First-principles data

Calculations on Hf3NbSe8 (space group C2/m) with DFT (LDA) yield a unit cell volume of 545.4 Å³ and a number of atoms in the cell of 24. Calculations on Si2BP (space group R3m) with DFT (r2SCAN) yield a unit cell volume (hexagonal axes) of 189.2 Å³ and a number of formula units Z of 3.